First-principles data

With r2SCAN+rVV10, we obtain for Y4GeTe2Se (space group P2/m) a 4d orbital population per Y atom (occupied states) of 2.1, a mean energy of the filled yttrium 4d states measured from the Fermi level of -3.27 eV, a 4s orbital population per Ge atom (occupied states) of 1.3, a mean energy of the filled germanium 4s states measured from the Fermi level of -8.62 eV, a 4p orbital population per Ge atom (occupied states) of 3.3 and a mean energy of the filled germanium 4p states measured from the Fermi level of -2.16 eV. Calculations on YPtSb (space group F-43m) (temperature: 300) with Boltzmann equation in PET-MAD, on a structure that the potential relaxed and DFT didn't yield a proportion of lattice thermal conductivity due to interband phonon tunnelling at 300 K (Boltzmann transport, machine-learned interatomic potential) of 1.29 %, a relative contribution of four-phonon processes to the scattering of heat-carrying modes at 300 K, from the Boltzmann transport equation with a machine-learned potential of 4.9 %, a Λ_50 at 300 K (phonon BTE, MLIP) of 57.2 nm, a κ_ph(300 K) along a from Boltzmann transport with a machine-learned force field of 3.66 W m-1 K-1, a lattice contribution to the thermal conductivity along b at 300 K (Boltzmann transport, ML interatomic potential) of 3.66 W m-1 K-1 and a phonon thermal conductivity along the c axis at 300 K from the BTE with an ML potential of 3.66 W m-1 K-1. With r²SCAN, we obtain for ZrTa3N6 (space group P21/m) an enthalpy of formation of -1.36 eV per atom. With r²SCAN, we obtain for the (10-11) surface plane of Cs6MgTl6Ge6 (space group R-3, rhombohedral) a surface ionization energy of 2.56 eV. Calculations on GdF3 (space group Pnma, orthorhombic) with r²SCAN yield a bulk modulus divided by modulus of rigidity of 2.30, a longitudinal sound velocity of 5.30 km/s, a shear-wave speed c_s of 2.78 km/s, a mean acoustic wave velocity of 3.11 km/s, a Debye temperature of 398 K and a κ_L,min of 1.1 W m-1 K-1. Calculations on the (100) surface plane of Ga7AlP8 (space group F-43m, cubic) (top layer half a layer of Ga, then 4 P, from the bulk band edges) with HSE yield a surface electron affinity χ of 3.08 eV. Calculations on TiPt5P (space group P4/mmm, tetragonal) with r²SCAN yield an a of 3.936 angstrom, a c-axis length of 6.881 angstrom, a theoretical density of 16.42 g cm⁻³, an average nearest-neighbor distance of 2.547 angstrom, a minimum first-shell coordination distance d_min of Ti of 2.783 angstrom and a longest Ti bond length in the first coordination shell of 2.789 angstrom. With r²SCAN, we obtain for Ac2UO6 (space group Immm, orthorhombic) an average volume per atom of 15.2 A^3/atom. With HSE, we obtain for the (11-20) surface plane of SrZrPI (space group R3m, rhombohedral) (8.1 Å film) (remark: doubtful: this k-mesh is coarse for a metal) a surface ionization energy of 2.35 eV. Calculations on DyTiGe3 (space group P63/mmc, hexagonal) with r²SCAN yield an average volume per atom of 19.2 A^3/atom. With GGA-PBEsol, we obtain for Cd5MgSSe5 (space group R3, rhombohedral) an elastic tensor component C13 of 38.07 GPa, an elastic tensor component C33 of 82.40 GPa, an elastic tensor component C44 of 13.10 GPa, a Poisson's ratio (Voigt–Reuss–Hill average) of 0.368, a longitudinal sound velocity v_l (polycrystalline) of 3.751 km/s and a shear sound speed (polycrystalline) of 1.714 km/s. Calculations on Mg3TeSe2 (space group Cc, monoclinic) with r²SCAN (remark: signs depend on the cell's orientation) yield a second-order non-linear optical coefficient d33 of -6.11 pm/V, a second-order non-linear optical coefficient d11 of 4.14 pm/V, a second-order non-linear optical coefficient d12 of -4.12 pm/V, a second-order non-linear optical coefficient d32 of 2.96 pm/V, a second-order non-linear optical coefficient d31 of 2.90 pm/V and a second-order non-linear optical coefficient d13 of -0.02 pm/V. With r2SCAN+rVV10, we obtain for C6H4Ag2N8 (space group Pna21, orthorhombic) a shear modulus μ of 8.0 GPa, an elastic modulus of 21.8 GPa, a Poisson ratio (ν) of 0.37, a theoretical density of 3.06 g cm⁻³, a bulk modulus (K) of 22.7 GPa and an A_U of 5.2. Calculations on WPtCd (space group P4/nmm, tetragonal) with vdW-DF3-opt1 yield a density of states within about 0.2 eV of the Fermi energy of 0.448 states/eV per atom. Calculations on Li4MnNb2WO12 (space group P1, triclinic) with r2SCAN+U yield an effective mass of electrons of 1.10 mₑ. Calculations on KIrO2 (space group R-3m, rhombohedral) with r²SCAN yield a theoretical density of 8.49 g cm⁻³, an energy above the convex hull of competing phases of 50 meV per atom and a cohesive energy per atom of 4.54 eV per atom.